We ran PET-MAD-S 1.6 (machine-learned potential) on YSc5WO12 in P1, No. 1 and found that its cell volume V (Z = 1) is 222.3 Å³.

When Mg3Pd4In in I4/mmm, No. 139 is calculated with r2SCAN, the cell volume V is 258.6 Å³, the number of formula units Z is 2 and the volume per atom is 16.16 Å³.